Crystal	Symmetry	Functional	Result
rhombohedral Pd2RhY4	R-3m	DFT (r2SCAN)	states at the Fermi level per eV per atom of its element (Y 4d) 0.57; states at the Fermi level per eV per atom of its element (Rh 4d) 0.24; states at the Fermi level per eV per atom of its element (Pd 4d) 0.14
tetragonal Al4InLa5	P4/mmm	DFT (r2SCAN)	states at the Fermi level per eV per atom of its element (La 5d) 0.35; states at the Fermi level per eV per atom of its element (La 4f) 0.048; states at the Fermi level per eV per atom of its element (In 5s) 0.032; states at the Fermi level per eV per atom of its element (In 5p) 0.20; states at the Fermi level per eV per atom of its element (Al 3p) 0.13
orthorhombic Ga2Co2La	Fmmm	DFT (r2SCAN)	states at the Fermi level per eV per atom of its element (La 5d) 0.40; states at the Fermi level per eV per atom of its element (La 4f) 0.056; states at the Fermi level per eV per atom of its element (Co 3d) 0.47; states at the Fermi level per eV per atom of its element (Ga 4s) 0.025; states at the Fermi level per eV per atom of its element (Ga 4p) 0.27
tetragonal LaCa14Sr	P4/mmm	DFT (r2SCAN)	states at the Fermi level per eV per atom of its element (Sr 4d) 1.09; states at the Fermi level per eV per atom of its element (Ca 3d) 0.64; states at the Fermi level per eV per atom of its element (La 5d) 1.17; states at the Fermi level per eV per atom of its element (La 4f) 0.075
orthorhombic Ir2Ca3Ge2	Pbcm	DFT (r2SCAN)	states at the Fermi level per eV per atom of its element (Ca 3d) 0.16; states at the Fermi level per eV per atom of its element (Ir 5d) 0.36; states at the Fermi level per eV per atom of its element (Ge 4s) 0.014; states at the Fermi level per eV per atom of its element (Ge 4p) 0.37
rhombohedral Au5Ba	R32	DFT (r2SCAN)	states at the Fermi level per eV per atom of its element (Ba 5d) 0.42; states at the Fermi level per eV per atom of its element (Au 5d) 0.070
TiNb	Pmma	DFT (r2SCAN)	states at the Fermi level per eV per atom of its element (Ti 3d) 1.32; states at the Fermi level per eV per atom of its element (Nb 4d) 1.08
tetragonal AlRu5Si4	P4/mmm	DFT (r2SCAN)	states at the Fermi level per eV per atom of its element (Ru 4d) 0.18; states at the Fermi level per eV per atom of its element (Al 3p) 0.093; states at the Fermi level per eV per atom of its element (Si 3p) 0.071
rhombohedral Fe7Ta6	R-3m	DFT (r2SCAN)	states at the Fermi level per eV per atom of its element (Ta 5d) 0.84; states at the Fermi level per eV per atom of its element (Fe 3d) 0.58
cubic In2ScLa	Fm-3m	DFT (r2SCAN)	states at the Fermi level per eV per atom of its element (La 5d) 0.56; states at the Fermi level per eV per atom of its element (La 4f) 0.11; states at the Fermi level per eV per atom of its element (Sc 3d) 0.86; states at the Fermi level per eV per atom of its element (In 5s) 0.057; states at the Fermi level per eV per atom of its element (In 5p) 0.23
AuNb2S6	C2/m	r²SCAN+rVV10	states at the Fermi level per eV per atom of its element (Au 5d) 0.21; states at the Fermi level per eV per atom of its element (Nb 4d) 0.39; states at the Fermi level per eV per atom of its element (S 3p) 0.15
monoclinic Bi2SnIn2Au7	C2/m	DFT (r2SCAN)	states at the Fermi level per eV per atom of its element (Au 5d) 0.11; states at the Fermi level per eV per atom of its element (In 5s) 0.092; states at the Fermi level per eV per atom of its element (In 5p) 0.40; states at the Fermi level per eV per atom of its element (Sn 5s) 0.11; states at the Fermi level per eV per atom of its element (Sn 5p) 0.57; states at the Fermi level per eV per atom of its element (Bi 6s) 0.017